Simulation summary

## half-Heusler MgPtSb
r²SCAN results
lowest plasma energy Ep over electric-field directions: 6.26 eV
ratio of the second-largest to the largest principal plasma energy: 1
planar-surface αs: 40 %
visible light transmission (VLT) at 10 nm film thickness: 73 %
Q_LSP (−ε′/ε″) at 633 nm: 1.02
reflectance (633 nm): 54 %

## Ca₄ZrN₃ in #11, wavelength: 633, thickness: 10
r²SCAN results
lowest plasma energy Ep over electric-field directions: 0.43 eV
ratio of the second-largest to the largest principal plasma energy: 0.48
reflectance (633 nm): 21 %
Q_LSP (−ε′/ε″) at 633 nm: 0.00
CIELAB lightness: 53
a* (redness/greenness): 1